DFT results

- Al3BaGe3 [Pm-3n]: r2SCAN plasma frequency 3.68 eV, rms Fermi velocity 9.66 ×10⁵ m/s, resistivity times mean free path 35.1 ×10⁻¹⁶ Ω m²
- CuHfGe [I4/mmm]: r2SCAN plasma frequency 4.38 eV, rms Fermi velocity 6.98 ×10⁵ m/s, resistivity times mean free path 18.2 ×10⁻¹⁶ Ω m², lowest plasma frequency 3.88 eV, highest plasma frequency 4.61 eV, resistivity times mean free path along best axis 16.6 ×10⁻¹⁶ Ω m²
- AuCuV4C2 [P-6m2]: r2SCAN plasma frequency 3.99 eV, rms Fermi velocity 3.24 ×10⁵ m/s, resistivity times mean free path 10.7 ×10⁻¹⁶ Ω m², lowest plasma frequency 3.87 eV, highest plasma frequency 4.21 eV, resistivity times mean free path along best axis 10.2 ×10⁻¹⁶ Ω m²
- AlZn2La [Amm2]: r2SCAN plasma frequency 2.37 eV, rms Fermi velocity 3.77 ×10⁵ m/s, resistivity times mean free path 37.6 ×10⁻¹⁶ Ω m², lowest plasma frequency 2.19 eV, highest plasma frequency 2.50 eV, resistivity times mean free path along best axis 34.7 ×10⁻¹⁶ Ω m²
- Al7Ga4Sr3 [C2/m]: r2SCAN plasma frequency 3.74 eV, rms Fermi velocity 6.47 ×10⁵ m/s, resistivity times mean free path 24.5 ×10⁻¹⁶ Ω m², lowest plasma frequency 3.17 eV, highest plasma frequency 4.13 eV, resistivity times mean free path along best axis 19.8 ×10⁻¹⁶ Ω m²
- Cu6HfSc [Pmm2]: r2SCAN plasma frequency 4.23 eV, rms Fermi velocity 4.72 ×10⁵ m/s, resistivity times mean free path 14.0 ×10⁻¹⁶ Ω m², lowest plasma frequency 3.80 eV, highest plasma frequency 4.87 eV, resistivity times mean free path along best axis 10.8 ×10⁻¹⁶ Ω m²
- Al4In3AuBa2 [P-4m2]: r2SCAN plasma frequency 3.79 eV, rms Fermi velocity 6.25 ×10⁵ m/s, resistivity times mean free path 23.1 ×10⁻¹⁶ Ω m², lowest plasma frequency 2.42 eV, highest plasma frequency 4.32 eV, resistivity times mean free path along best axis 18.5 ×10⁻¹⁶ Ω m²
- AgBa2Ge [P21/m]: r2SCAN plasma frequency 2.10 eV, rms Fermi velocity 2.97 ×10⁵ m/s, resistivity times mean free path 35.4 ×10⁻¹⁶ Ω m², lowest plasma frequency 1.56 eV, highest plasma frequency 2.84 eV, resistivity times mean free path along best axis 19.7 ×10⁻¹⁶ Ω m²
- AuCuY [P-6m2]: r2SCAN plasma frequency 5.41 eV, rms Fermi velocity 6.64 ×10⁵ m/s, resistivity times mean free path 11.8 ×10⁻¹⁶ Ω m², lowest plasma frequency 4.32 eV, highest plasma frequency 5.87 eV, resistivity times mean free path along best axis 10.3 ×10⁻¹⁶ Ω m²
- Be4TcTi [F-43m]: r2SCAN plasma frequency 2.91 eV, rms Fermi velocity 2.27 ×10⁵ m/s, resistivity times mean free path 15.0 ×10⁻¹⁶ Ω m², spin polarisation of current -1 %
- BaNiZnGa2 [P4/mmm]: r2SCAN plasma frequency 2.94 eV, rms Fermi velocity 4.41 ×10⁵ m/s, resistivity times mean free path 27.8 ×10⁻¹⁶ Ω m², lowest plasma frequency 2.66 eV, highest plasma frequency 3.06 eV, resistivity times mean free path along best axis 25.5 ×10⁻¹⁶ Ω m²
- RuBaSi [P4/nmm]: r2SCAN plasma frequency 1.74 eV, rms Fermi velocity 2.66 ×10⁵ m/s, resistivity times mean free path 45.7 ×10⁻¹⁶ Ω m², lowest plasma frequency 1.34 eV, highest plasma frequency 1.92 eV, resistivity times mean free path along best axis 39.3 ×10⁻¹⁶ Ω m²
- Nb2Mn3Co [P63/mmc]: r2SCAN plasma frequency 2.04 eV, rms Fermi velocity 1.72 ×10⁵ m/s, resistivity times mean free path 22.6 ×10⁻¹⁶ Ω m², lowest plasma frequency 1.86 eV, highest plasma frequency 2.36 eV, resistivity times mean free path along best axis 19.3 ×10⁻¹⁶ Ω m²
- Ru3ZrC [Pm-3m]: r2SCAN plasma frequency 4.18 eV, rms Fermi velocity 5.75 ×10⁵ m/s, resistivity times mean free path 16.4 ×10⁻¹⁶ Ω m²
- Ba4GeSI2 [P2/m]: r2SCAN+rVV10 plasma frequency 0.26 eV, rms Fermi velocity 1.73 ×10⁵ m/s, lowest plasma frequency 0.19 eV, highest plasma frequency 0.35 eV, resistivity times mean free path along best axis 805 ×10⁻¹⁶ Ω m²
- CoRhPt [C2/m]: r2SCAN plasma frequency 6.24 eV, rms Fermi velocity 5.27 ×10⁵ m/s, resistivity times mean free path 7.91 ×10⁻¹⁶ Ω m², lowest plasma frequency 5.26 eV, highest plasma frequency 7.08 eV, resistivity times mean free path along best axis 5.80 ×10⁻¹⁶ Ω m²
- AcCeSbO2 [I4mm]: r2SCAN plasma frequency 2.39 eV, rms Fermi velocity 3.09 ×10⁵ m/s, resistivity times mean free path 33.5 ×10⁻¹⁶ Ω m², lowest plasma frequency 0.39 eV, highest plasma frequency 2.91 eV, resistivity times mean free path along best axis 22.8 ×10⁻¹⁶ Ω m²
- TiTaGeC [P-6m2]: r2SCAN plasma frequency 5.03 eV, rms Fermi velocity 4.92 ×10⁵ m/s, resistivity times mean free path 11.1 ×10⁻¹⁶ Ω m², lowest plasma frequency 3.62 eV, highest plasma frequency 5.60 eV, resistivity times mean free path along best axis 9.13 ×10⁻¹⁶ Ω m²
- InRhZr6 [R-3]: r2SCAN plasma frequency 3.02 eV, rms Fermi velocity 2.67 ×10⁵ m/s, resistivity times mean free path 15.8 ×10⁻¹⁶ Ω m², lowest plasma frequency 2.80 eV, highest plasma frequency 3.12 eV, resistivity times mean free path along best axis 15.1 ×10⁻¹⁶ Ω m²
- La2ZnSn [P21/m]: r2SCAN plasma frequency 1.60 eV, rms Fermi velocity 2.27 ×10⁵ m/s, resistivity times mean free path 47.1 ×10⁻¹⁶ Ω m², lowest plasma frequency 0.81 eV, highest plasma frequency 2.11 eV, resistivity times mean free path along best axis 28.2 ×10⁻¹⁶ Ω m²
- Mg3RuO6 [R-3]: r2SCAN plasma frequency 1.20 eV, rms Fermi velocity 1.41 ×10⁵ m/s, resistivity times mean free path 50.6 ×10⁻¹⁶ Ω m², lowest plasma frequency 1.19 eV, highest plasma frequency 1.22 eV, resistivity times mean free path along best axis 47.3 ×10⁻¹⁶ Ω m²
- Zn16AgCa2 [R3m]: r2SCAN plasma frequency 4.71 eV, rms Fermi velocity 6.76 ×10⁵ m/s, resistivity times mean free path 16.0 ×10⁻¹⁶ Ω m², lowest plasma frequency 4.44 eV, highest plasma frequency 5.21 eV, resistivity times mean free path along best axis 13.6 ×10⁻¹⁶ Ω m²
- Tc2Ba3LiO9 [P-3m1]: r2SCAN plasma frequency 1.12 eV, rms Fermi velocity 1.68 ×10⁵ m/s, resistivity times mean free path 73.4 ×10⁻¹⁶ Ω m², lowest plasma frequency 0.90 eV, highest plasma frequency 1.21 eV, resistivity times mean free path along best axis 69.9 ×10⁻¹⁶ Ω m²
- CsAm2Cl8 [C2/m]: r2SCAN+rVV10 plasma frequency 0.51 eV, rms Fermi velocity 0.67 ×10⁵ m/s, resistivity times mean free path 139 ×10⁻¹⁶ Ω m², lowest plasma frequency 0.43 eV, highest plasma frequency 0.58 eV, resistivity times mean free path along best axis 111 ×10⁻¹⁶ Ω m²